DFT results

| Formula | Symmetry | Functional | Result |
|---|---|---|---|
| ZrMnGe | Pnma, #62 | r2SCAN | quadrupole coupling size (Mn) 11.3 MHz; highest NQR line (Mn) 3.18 MHz; field gradient Vzz (Ge) 3.79 ×10²¹ V/m²; field gradient's asymmetry (Ge) 0.39; quadrupole coupling size (Ge) 18.0 MHz; highest NQR line (Ge) 2.95 MHz |
| Zr25O30SeS19 | C2 | HSE06 | computed band gap 1.76 eV |
| I-42d CuInS2(110) on F-43m SiGe(110) | - | r2SCAN+rVV10 | work of separation 1.97 J/m²; shortest distance across 2.23 Å |
| Tl2MnCl4 | P21/m, #11 | r2SCAN+U+rVV10 | mean Bader basin volume (Tl) 31.0 Å³; mean Bader basin volume (Mn) 13.2 Å³; mean Bader basin volume (Cl) 31.5 Å³ |
| Sr5Ag4Zn | P4/mmm, #123 | r2SCAN | states at the Fermi level per eV per atom of its element (Sr 4d) 1.06; states at the Fermi level per eV per atom of its element (Ag 4d) 0.034; states at the Fermi level per eV per atom of its element (Zn 3d) 0.007 |
| GeS(001) with a Bi2Te2S(0001) overlayer, fit 2 | - | r2SCAN+rVV10 with HSE06 band edges | valence offset (film less substrate) -0.289 eV; conduction offset (film less substrate) -1.74 eV |
| CaHgF4 | P4/mmm, #123 | HSE06+BSE | binding energy of the lowest direct exciton 1.348 eV; refractive index at 589 nm with excitons 1.684 |
| Cs4IrSO3 | Cm, #8 | SevenNet-0 (machine-learned potential) | volume 30.0 Å³/atom |